Computed values

With r2SCAN with HSE06 band edges, we obtain for substitutional iron on the scandium site in KScO2 [R-3m, no. 166] a zero-phonon line for hole capture in charge state -1 of 3.52 eV, a reorganisation energy λ for hole capture by a centre of charge -1 of 1.01 eV, a mean phonon energy ħω for hole capture at q = -1 of 59 meV, a HR factor S, lower limit (h⁺ capture, charge state -1) of 17.1, a classical barrier ΔEb for non-radiative hole capture in the -1 charge state of 1.56 eV and a PL peak position for radiative hole capture by the -1 charge state of 2.51 eV.
Calculations on sulfur on the arsenic site in As2SeS2 [P21/c, no. 14] (site 4e at 0.05 0.13 0.28) with r2SCAN+rVV10 with HSE06 band edges (remark: further charges may be stable) yield a zero-phonon line for hole capture in charge state -1 of 0.94 eV, a reorganisation energy λ for hole capture by a centre of charge -1 of 0.37 eV, a mean phonon energy ħω for hole capture at q = -1 of 15 meV, a HR factor S, lower limit (h⁺ capture, charge state -1) of 24.7, a classical barrier ΔEb for non-radiative hole capture in the -1 charge state of 0.21 eV and a PL peak position for radiative hole capture by the -1 charge state of 0.56 eV.
Calculations on O vacancy in Dy2O3 [P-3m1] (site 1a at 0 0 0) with r2SCAN with HSE06 band edges (remark: further charges may be stable) yield a zero-phonon line for hole capture in charge state 0 of 3.77 eV, a mean phonon energy ħω for hole capture at q = 0 of 47 meV and a PL peak position for radiative hole capture by the 0 charge state of 2.92 eV.
Calculations on Cl on O's site in Hf3O3N2 [Cmcm] (site 8f at 0 0.04 0.12) with r2SCAN with HSE06 band edges yield a zero-phonon line for hole capture in charge state 0 of 3.61 eV, a reorganisation energy λ for hole capture by a centre of charge 0 of 1.02 eV, a mean phonon energy ħω for hole capture at q = 0 of 45 meV, a HR factor S, lower limit (h⁺ capture, charge state 0) of 22.7, a classical barrier ΔEb for non-radiative hole capture in the 0 charge state of 1.64 eV and a PL peak position for radiative hole capture by the 0 charge state of 2.59 eV.
With r2SCAN with HSE06 band edges, we obtain for Ti on Si's site in gamma-Si3N4 [Fd-3m] (site 8a at 0.12 0.12 0.12) a zero-phonon line for hole capture in charge state -1 of 4.32 eV, a reorganisation energy λ for hole capture by a centre of charge -1 of 0.72 eV, a mean phonon energy ħω for hole capture at q = -1 of 109 meV, a HR factor S, lower limit (h⁺ capture, charge state -1) of 6.6, a classical barrier ΔEb for non-radiative hole capture in the -1 charge state of 4.50 eV and a PL peak position for radiative hole capture by the -1 charge state of 3.60 eV.
Calculations on Al on Ge's site in Ag2MgGeO4 [I-4] with r2SCAN with HSE06 band edges yield a zero-phonon line for hole capture in charge state -1 of 1.21 eV, a reorganisation energy λ for hole capture by a centre of charge -1 of 0.28 eV, a PL peak position for radiative hole capture by the -1 charge state of 0.93 eV and a free-to-bound emission linewidth at 300 K (hole capture in charge state -1) of 0.28 eV.
With r2SCAN with HSE06 band edges, we obtain for Tb on Ca's site in CaBi2HfO6 [R3] a zero-phonon line for hole capture in charge state -1 of 3.11 eV, a reorganisation energy λ for hole capture by a centre of charge -1 of 0.87 eV, a mean phonon energy ħω for hole capture at q = -1 of 43 meV, a HR factor S, lower limit (h⁺ capture, charge state -1) of 20.5, a classical barrier ΔEb for non-radiative hole capture in the -1 charge state of 1.44 eV and a PL peak position for radiative hole capture by the -1 charge state of 2.24 eV.
Calculations on interstitial copper in α-aluminum fluoride [R-3c, no. 167] with HSE06 yield an E_ZPL (electron capture, initial charge +2) of 7.64 eV, a relaxation energy for electron capture in charge state +2 of 2.02 eV, an average phonon energy ⟨ħω⟩ for electron trapping at a defect of charge +2 of 61 meV, a lower bound on the Huang–Rhys factor S for electron capture in charge state +2 of 33.3, a classical electron capture barrier ΔEb (initial charge +2) of 3.91 eV and a luminescence peak if a centre of charge +2 captures an electron radiatively of 5.62 eV.